Computed values

ZrNCl (No. 156)
functional: r2SCAN+D4
ρ_calc: 4.11 g/cc
formation energy with respect to competing phases: 270 meV atom⁻¹